DFT results

NaCl(100) (Fm-3m) grown on BaCO3(101) (Pnma) by r²SCAN+rVV10 -> W_sep 0.356 J/m^2, minimum distance across the interface d_min 2.40 Å, dipole-induced potential shift at the interface 0.902 eV